Crystal, Symmetry, observed, Method, K_0 [GPa]
orthorhombic ZrSnTe₄, No. 36, -, r2SCAN+rVV10, 26
monoclinic NbTeI₃, No. 13, -, r2SCAN+rVV10, 16
NiAg2Zn5, I4/mmm, -, DFT-r2SCAN, 117
orthorhombic ScRhZn₂, No. 59, -, DFT-r2SCAN, 125
tetragonal SrInSn₂, No. 123, -, DFT-r2SCAN, 40
orthorhombic La₂PdAuZn₄, No. 38, -, DFT-r2SCAN, 81
rock-salt yttrium antimonide, -, bulk modulus = 66 GPa (NaCl type), r2SCAN+rVV10, 66
tetragonal Zr₄RuRh, No. 123, -, DFT-r2SCAN, 142